DFT results

Q: What does r2SCAN give for Nb$_5$Ge$_3$C in P6$_3$/mcm?
A: The mean interband ε″ (800–2500 nm) is 45.